When LaMnGe₃ in P6₃/mmc is calculated with r²SCAN, the interband part of Im ε(ω) at a photon energy of 0.5 eV is 42, the interband part of Im ε(ω) at a photon energy of 0.75 eV is 39, the interband part of Im ε(ω) at a photon energy of 1 eV is 43, the interband part of Im ε(ω) at a photon energy of 1.25 eV is 35, the interband part of Im ε(ω) at a photon energy of 1.5 eV is 26 and the interband part of Im ε(ω) at a photon energy of 2 eV is 23.
We ran r²SCAN on La₃RhAl₃Ge₂ in P6̄2m and found that its interband part of Im ε(ω) at a photon energy of 0.5 eV is 6.0, its interband part of Im ε(ω) at a photon energy of 0.75 eV is 17, its interband part of Im ε(ω) at a photon energy of 1 eV is 20, its interband part of Im ε(ω) at a photon energy of 1.25 eV is 19, its interband part of Im ε(ω) at a photon energy of 1.5 eV is 26 and its interband part of Im ε(ω) at a photon energy of 2 eV is 25.
When Mg2InSb2 in P-3m1 is calculated with r2SCAN+rVV10, the interband part of Im ε(ω) at a photon energy of 0.5 eV is 0.93, the interband part of Im ε(ω) at a photon energy of 0.75 eV is 3.8, the interband part of Im ε(ω) at a photon energy of 1 eV is 11, the interband part of Im ε(ω) at a photon energy of 1.25 eV is 17, the interband part of Im ε(ω) at a photon energy of 1.5 eV is 15 and the interband part of Im ε(ω) at a photon energy of 2 eV is 11.
We ran r²SCAN on Al8Si in I4/mmm and found that its interband part of Im ε(ω) at a photon energy of 0.5 eV is 178, its interband part of Im ε(ω) at a photon energy of 0.75 eV is 87, its interband part of Im ε(ω) at a photon energy of 1 eV is 52, its interband part of Im ε(ω) at a photon energy of 1.25 eV is 32, its interband part of Im ε(ω) at a photon energy of 1.5 eV is 28 and its interband part of Im ε(ω) at a photon energy of 2 eV is 34.
When LaPtCuGe₂ in P4/nmm is calculated with r²SCAN, the interband part of Im ε(ω) at a photon energy of 3 eV is 12 and the interband part of Im ε(ω) at a photon energy of 5 eV is 6.9.
When MnPd₂Ag in P4/mmm is calculated with r²SCAN, the interband part of Im ε(ω) at a photon energy of 3 eV is 12 and the interband part of Im ε(ω) at a photon energy of 5 eV is 4.9.
When Ba₂Ga₅Sn₃ in P4̄m2 is calculated with r²SCAN, the interband part of Im ε(ω) at a photon energy of 3 eV is 16 and the interband part of Im ε(ω) at a photon energy of 5 eV is 5.6.
We ran r²SCAN on La₂RhCu₃As₄ in P4̄m2 and found that its interband part of Im ε(ω) at a photon energy of 0.5 eV is 60, its interband part of Im ε(ω) at a photon energy of 0.75 eV is 37, its interband part of Im ε(ω) at a photon energy of 1 eV is 20, its interband part of Im ε(ω) at a photon energy of 1.25 eV is 18, its interband part of Im ε(ω) at a photon energy of 1.5 eV is 16 and its interband part of Im ε(ω) at a photon energy of 2 eV is 17.
When Y₂ScS₃ in P3̄m1 is calculated with r²SCAN, the interband part of Im ε(ω) at a photon energy of 0.5 eV is 15, the interband part of Im ε(ω) at a photon energy of 0.75 eV is 5.2, the interband part of Im ε(ω) at a photon energy of 1 eV is 2.8, the interband part of Im ε(ω) at a photon energy of 1.25 eV is 2.0, the interband part of Im ε(ω) at a photon energy of 1.5 eV is 1.6 and the interband part of Im ε(ω) at a photon energy of 2 eV is 1.4.
When Hf₄RhGa in I422 is calculated with r²SCAN, the interband part of Im ε(ω) at a photon energy of 3 eV is 15 and the interband part of Im ε(ω) at a photon energy of 5 eV is 7.1.
When Ir₂Cu₂Zn₃ in P1̄ is calculated with r²SCAN, the interband part of Im ε(ω) at a photon energy of 0.5 eV is 84, the interband part of Im ε(ω) at a photon energy of 0.75 eV is 53, the interband part of Im ε(ω) at a photon energy of 1 eV is 38, the interband part of Im ε(ω) at a photon energy of 1.25 eV is 29, the interband part of Im ε(ω) at a photon energy of 1.5 eV is 25 and the interband part of Im ε(ω) at a photon energy of 2 eV is 19.
When Sc₂IrZn in P4/mmm is calculated with r²SCAN, the interband part of Im ε(ω) at a photon energy of 0.5 eV is 34, the interband part of Im ε(ω) at a photon energy of 0.75 eV is 32, the interband part of Im ε(ω) at a photon energy of 1 eV is 31, the interband part of Im ε(ω) at a photon energy of 1.25 eV is 24, the interband part of Im ε(ω) at a photon energy of 1.5 eV is 26 and the interband part of Im ε(ω) at a photon energy of 2 eV is 15.
We ran r²SCAN on PtAgZn6 in P-6m2 and found that its interband part of Im ε(ω) at a photon energy of 0.5 eV is 106, its interband part of Im ε(ω) at a photon energy of 0.75 eV is 36, its interband part of Im ε(ω) at a photon energy of 1 eV is 18, its interband part of Im ε(ω) at a photon energy of 1.25 eV is 11, its interband part of Im ε(ω) at a photon energy of 1.5 eV is 8.3 and its interband part of Im ε(ω) at a photon energy of 2 eV is 5.1.
When Ca₃Ni₆PtB₂ in R3̄m is calculated with r²SCAN, the interband part of Im ε(ω) at a photon energy of 0.5 eV is 74, the interband part of Im ε(ω) at a photon energy of 0.75 eV is 73, the interband part of Im ε(ω) at a photon energy of 1 eV is 44, the interband part of Im ε(ω) at a photon energy of 1.25 eV is 35, the interband part of Im ε(ω) at a photon energy of 1.5 eV is 26 and the interband part of Im ε(ω) at a photon energy of 2 eV is 15.
When Ag₈Au₂Sn in C2/m is calculated with r²SCAN, the interband part of Im ε(ω) at a photon energy of 3 eV is 4.8 and the interband part of Im ε(ω) at a photon energy of 5 eV is 3.8.
When Y₆SbTe₃Se₂ in C2/m is calculated with r2SCAN+rVV10, the interband part of Im ε(ω) at a photon energy of 0.5 eV is 38, the interband part of Im ε(ω) at a photon energy of 0.75 eV is 17, the interband part of Im ε(ω) at a photon energy of 1 eV is 16, the interband part of Im ε(ω) at a photon energy of 1.25 eV is 16, the interband part of Im ε(ω) at a photon energy of 1.5 eV is 7.6 and the interband part of Im ε(ω) at a photon energy of 2 eV is 3.9.
When NbAs in I4₁md is calculated with r²SCAN, the interband part of Im ε(ω) at a photon energy of 3 eV is 16 and the interband part of Im ε(ω) at a photon energy of 5 eV is 14.
When Sc2CuSi in Amm2 is calculated with r²SCAN, the interband part of Im ε(ω) at a photon energy of 3 eV is 8.3 and the interband part of Im ε(ω) at a photon energy of 5 eV is 8.8.
We ran r²SCAN on Gd5Ga3 in P4/ncc and found that its interband part of Im ε(ω) at a photon energy of 3 eV is 9.7 and its interband part of Im ε(ω) at a photon energy of 5 eV is 7.3.
When TaNi₆Zn in P4/mmm is calculated with r²SCAN, the interband part of Im ε(ω) at a photon energy of 0.5 eV is 29, the interband part of Im ε(ω) at a photon energy of 0.75 eV is 39, the interband part of Im ε(ω) at a photon energy of 1 eV is 53, the interband part of Im ε(ω) at a photon energy of 1.25 eV is 52, the interband part of Im ε(ω) at a photon energy of 1.5 eV is 53 and the interband part of Im ε(ω) at a photon energy of 2 eV is 38.
We ran r²SCAN on BaCu₃Zn₂ in P6/mmm and found that its interband part of Im ε(ω) at a photon energy of 0.5 eV is 45, its interband part of Im ε(ω) at a photon energy of 0.75 eV is 35, its interband part of Im ε(ω) at a photon energy of 1 eV is 36, its interband part of Im ε(ω) at a photon energy of 1.25 eV is 29, its interband part of Im ε(ω) at a photon energy of 1.5 eV is 21 and its interband part of Im ε(ω) at a photon energy of 2 eV is 8.1.
We ran r²SCAN on ScZr₂GaC in P4/mmm and found that its interband part of Im ε(ω) at a photon energy of 0.5 eV is 1.7, its interband part of Im ε(ω) at a photon energy of 0.75 eV is 3.6, its interband part of Im ε(ω) at a photon energy of 1 eV is 6.5, its interband part of Im ε(ω) at a photon energy of 1.25 eV is 9.9, its interband part of Im ε(ω) at a photon energy of 1.5 eV is 12 and its interband part of Im ε(ω) at a photon energy of 2 eV is 18.
When La₂Pd₂SbP in P6̄m2 is calculated with r²SCAN, the interband part of Im ε(ω) at a photon energy of 0.5 eV is 1.3, the interband part of Im ε(ω) at a photon energy of 0.75 eV is 2.2, the interband part of Im ε(ω) at a photon energy of 1 eV is 3.0, the interband part of Im ε(ω) at a photon energy of 1.25 eV is 12, the interband part of Im ε(ω) at a photon energy of 1.5 eV is 23 and the interband part of Im ε(ω) at a photon energy of 2 eV is 17.
When Ba₂PtAg₃In₄ in P4̄m2 is calculated with r²SCAN, the interband part of Im ε(ω) at a photon energy of 0.5 eV is 67, the interband part of Im ε(ω) at a photon energy of 0.75 eV is 45, the interband part of Im ε(ω) at a photon energy of 1 eV is 33, the interband part of Im ε(ω) at a photon energy of 1.25 eV is 30, the interband part of Im ε(ω) at a photon energy of 1.5 eV is 22 and the interband part of Im ε(ω) at a photon energy of 2 eV is 11.